Simulation summary

Compound & Space group & System & Functional & Remark & Result \\
\hline
RbYO2 & R-3m & C on O's site, in the growth that favours it most & r2SCAN with HSE06 band edges & further charges may be stable & formation energy in the -2 charge state with the Fermi level at the valence band maximum 12.46 eV \\
ErCuS2 & Pnma & Er on Cu's site, in the growth that favours it most & r2SCAN with HSE06 band edges & - & formation energy in the +2 charge state with the Fermi level at the valence band maximum 0.39 eV; formation energy in the 0 charge state with the Fermi level at the valence band maximum 4.74 eV; formation energy in the -1 charge state with the Fermi level at the valence band maximum 7.42 eV; formation energy in the -2 charge state with the Fermi level at the valence band maximum 10.29 eV; formation energy in the -3 charge state with the Fermi level at the valence band maximum 13.57 eV \\
SrCaF4 & R-3m & interstitial F, in the growth that favours it most & r2SCAN with HSE06 band edges & - & formation energy in the 0 charge state with the Fermi level at the valence band maximum 1.63 eV; formation energy in the -1 charge state with the Fermi level at the valence band maximum 3.59 eV \\
bronze-phase TiO$_2$ & - & sulfur atom occupying an oxygen lattice site (S$_{\mathrm{O}}$), site 4i at 0.13 0 0.5, in the growth that favours it most & r2SCAN with HSE06 band edges & further charges may be stable & formation energy in the +4 charge state with the Fermi level at the valence band maximum -7.99 eV; formation energy in the +3 charge state with the Fermi level at the valence band maximum -5.51 eV; formation energy in the +2 charge state with the Fermi level at the valence band maximum -3.72 eV; formation energy in the 0 charge state with the Fermi level at the valence band maximum 1.51 eV \\
Li2HfO3 & C2/c & interstitial Li, in the growth that favours it most & r2SCAN with HSE06 band edges & further charges may be stable & formation energy in the +1 charge state with the Fermi level at the valence band maximum -3.53 eV; formation energy in the 0 charge state with the Fermi level at the valence band maximum 1.94 eV \\
CsNb$_4$Br$_{11}$ & #51 & tellurium atom occupying a bromine lattice site (Te$_{\mathrm{Br}}$), site 4j at 0.09 0.5 0.22, in the growth that favours it most & r2SCAN+rVV10 with HSE06 band edges & - & formation energy in the +1 charge state with the Fermi level at the valence band maximum 0.06 eV; formation energy in the 0 charge state with the Fermi level at the valence band maximum 0.13 eV; formation energy in the -1 charge state with the Fermi level at the valence band maximum 1.05 eV \\
rhombohedral SmOF & - & hydrogen interstitial (H$_{\mathrm{i}}$), in the growth that favours it most & r2SCAN with HSE06 band edges & - & formation energy in the +1 charge state with the Fermi level at the valence band maximum -1.71 eV; formation energy in the -1 charge state with the Fermi level at the valence band maximum 5.52 eV \\
celestine (SrSO4) & Pnma & interstitial H, in the growth that favours it most & r2SCAN with HSE06 band edges & - & formation energy in the +1 charge state with the Fermi level at the valence band maximum -1.79 eV; formation energy in the 0 charge state with the Fermi level at the valence band maximum 3.36 eV; formation energy in the -1 charge state with the Fermi level at the valence band maximum 6.66 eV \\
Ag$_{10}$Si$_3$S$_{11}$ & #2 & silicon vacancy (V$_{\mathrm{Si}}$), site 2i at 0.19 0.18 0.06, in the growth that favours it most & r2SCAN with HSE06 band edges & - & formation energy in the +2 charge state with the Fermi level at the valence band maximum 1.06 eV; formation energy in the +1 charge state with the Fermi level at the valence band maximum 1.68 eV; formation energy in the 0 charge state with the Fermi level at the valence band maximum 1.97 eV; formation energy in the -4 charge state with the Fermi level at the valence band maximum 6.37 eV \\
Cd$_2$GeP$_4$ & #62 & oxygen atom occupying a phosphorus lattice site (O$_{\mathrm{P}}$), site 4c at 0.1 0.25 0.96, in the growth that favours it most & r2SCAN with HSE06 band edges & - & formation energy in the +1 charge state with the Fermi level at the valence band maximum 1.21 eV; formation energy in the 0 charge state with the Fermi level at the valence band maximum 1.91 eV; formation energy in the -1 charge state with the Fermi level at the valence band maximum 2.70 eV; formation energy in the -2 charge state with the Fermi level at the valence band maximum 4.41 eV \\
Ruddlesden–Popper NaNdTiO$_4$ & #129 & promethium atom occupying a sodium lattice site (Pm$_{\mathrm{Na}}$), in the growth that favours it most & r2SCAN with HSE06 band edges & further charges may be stable; The perfect crystal gains by a distortion that a defect or a carrier set off in another calculation, so it is probably unstable at 0 K, and these numbers are for the undistorted form & formation energy in the +2 charge state with the Fermi level at the valence band maximum -7.30 eV \\
InTa(PO$_4$)$_2$(SO$_4$) & #9 & fluorine atom occupying an oxygen lattice site (F$_{\mathrm{O}}$), site 4a at 0.49 0.4 0.68, in the growth that favours it most & r2SCAN with HSE06 band edges & further charges may be stable & formation energy in the +1 charge state with the Fermi level at the valence band maximum -2.41 eV; formation energy in the 0 charge state with the Fermi level at the valence band maximum 1.23 eV; formation energy in the -1 charge state with the Fermi level at the valence band maximum 6.59 eV \\
TiFeIrAl & #216 & gallium atom occupying an aluminum lattice site (Ga$_{\mathrm{Al}}$), in the growth that favours it most & r2SCAN with HSE06 band edges & - & formation energy in the 0 charge state with the Fermi level at the valence band maximum 0.14 eV \\
Zn$_3$BeO$_4$ & #31 & hydrogen interstitial (H$_{\mathrm{i}}$), in the growth that favours it most & r2SCAN with HSE06 band edges & - & formation energy in the +1 charge state with the Fermi level at the valence band maximum -0.85 eV; formation energy in the -1 charge state with the Fermi level at the valence band maximum 5.64 eV \\
AcCl$_3$ & #176 & lithium interstitial (Li$_{\mathrm{i}}$), in the growth that favours it most & r2SCAN+rVV10 with HSE06 band edges & further charges may be stable & formation energy in the +1 charge state with the Fermi level at the valence band maximum -4.94 eV; formation energy in the 0 charge state with the Fermi level at the valence band maximum 0.88 eV \\
CsBF$_4$ & #62 & hydrogen interstitial (H$_{\mathrm{i}}$), in the growth that favours it most & r2SCAN with HSE06 band edges & - & formation energy in the +1 charge state with the Fermi level at the valence band maximum -3.29 eV; formation energy in the 0 charge state with the Fermi level at the valence band maximum 3.29 eV; formation energy in the -1 charge state with the Fermi level at the valence band maximum 9.40 eV \\
chalcostibite CuSbS$_2$ & #62 & antisite antimony on the sulfur sublattice (Sb$_{\mathrm{S}}$), site 4c at 0.12 0.25 0.32, in the growth that favours it most & r2SCAN+rVV10 with HSE06 band edges & further charges may be stable & formation energy in the -1 charge state with the Fermi level at the valence band maximum 1.91 eV \\
double perovskite Ba$_2$CaTeO$_6$ & - & antisite calcium on the tellurium sublattice (Ca$_{\mathrm{Te}}$), in the growth that favours it most & r2SCAN with HSE06 band edges & - & formation energy in the -1 charge state with the Fermi level at the valence band maximum 7.30 eV; formation energy in the -2 charge state with the Fermi level at the valence band maximum 9.37 eV; formation energy in the -3 charge state with the Fermi level at the valence band maximum 11.62 eV; formation energy in the -4 charge state with the Fermi level at the valence band maximum 14.29 eV \\
hexagonal antiperovskite Ba3SbN & P63/mmc & Tm on Ba's site, in the growth that favours it most & r2SCAN+rVV10 with HSE06 band edges & further charges may be stable & formation energy in the 0 charge state with the Fermi level at the valence band maximum 1.99 eV \\
Sr$_3$WO$_6$ & #148 & lanthanum atom occupying a strontium lattice site (La$_{\mathrm{Sr}}$), in the growth that favours it most & r2SCAN with HSE06 band edges & further charges may be stable & formation energy in the +1 charge state with the Fermi level at the valence band maximum -3.29 eV; formation energy in the 0 charge state with the Fermi level at the valence band maximum 0.46 eV \\
SrLa$_2$PtO$_5$ & #127 & oxygen vacancy (V$_{\mathrm{O}}$), site 2b at 0 0 0.5, in the growth that favours it most & r2SCAN with HSE06 band edges & further charges may be stable; The perfect crystal gains by a distortion that a defect or a carrier set off in another calculation, so it is probably unstable at 0 K, and these numbers are for the undistorted form & formation energy in the +2 charge state with the Fermi level at the valence band maximum -0.93 eV; formation energy in the 0 charge state with the Fermi level at the valence band maximum 2.11 eV \\
24R-SiC & - & nitrogen atom occupying a carbon lattice site (N$_{\mathrm{C}}$), site 3a at 0 0 0.11, in the growth that favours it most & r2SCAN with HSE06 band edges & - & formation energy in the +1 charge state with the Fermi level at the valence band maximum -1.32 eV; formation energy in the 0 charge state with the Fermi level at the valence band maximum 1.22 eV \\
Sc$_6$WO$_{12}$ & #148 & chlorine atom occupying an oxygen lattice site (Cl$_{\mathrm{O}}$), site 18f at 0.02 0.18 0.88, in the growth that favours it most & r2SCAN with HSE06 band edges & further charges may be stable & formation energy in the 0 charge state with the Fermi level at the valence band maximum 2.44 eV \\
rock-salt CaS & Fm-3m & O on S's site, in the growth that favours it most & r2SCAN with HSE06 band edges & - & formation energy in the +2 charge state with the Fermi level at the valence band maximum 1.40 eV; formation energy in the 0 charge state with the Fermi level at the valence band maximum 1.14 eV \\